Computed values

| Crystal | Symmetry | Theory | Result |
|---|---|---|---|
| Br$_7$Pu$_3$Te | P3m1 | r²SCAN+rVV10 | magnetisation μ$_{0M}$ 0.43 T |
| Sr2RuIrSi2 | P-4m2 | r²SCAN | magnetisation μ$_{0M}$ 0.045 T; spin polarisation at the Fermi level 21 % |
| VCoNiPt | Pmmm | r²SCAN | magnetisation μ$_{0M}$ 0.022 T; spin polarisation at the Fermi level 89 % |
| BrGdNi | P$\bar{3}$m1 | r²SCAN+rVV10 | magnetisation μ$_{0M}$ 1.13 T; spin polarisation at the Fermi level 46 % |
| Br$_6$Ce$_2$Rb | C2/c | r²SCAN+U | magnetisation μ$_{0M}$ 0.096 T |
| Nb$_2$O$_8$Pu | C2/m | r²SCAN+U | magnetisation μ$_{0M}$ 0.17 T |
| BiLa$_5$Pd$_2$ | I4/mcm | r²SCAN | magnetisation μ$_{0M}$ 0.045 T; spin polarisation at the Fermi level -3 % |
| FNNi | P$\bar{3}$m1 | r²SCAN+rVV10 | magnetisation μ$_{0M}$ 0.40 T |